Simulation summary

Formula	Space group	Method	Result
Cu2GeTeS2	Imm2, no. 44	HSE06	unit cell volume 255.0 Å³; number of atoms in the cell 12; volume per atom 21.25 Å³
WMo2Mn	Imm2	r²SCAN+rVV10	unit cell volume (8 atoms) 114.8 Å³
G-phase Ta6Ni16Si7	-	r2SCAN	unit cell volume (116 atoms) 1383 Å³
ScY3O6	P-3m1, no. 164	PBE	unit cell volume 148.8 Å³; number of atoms in the cell 10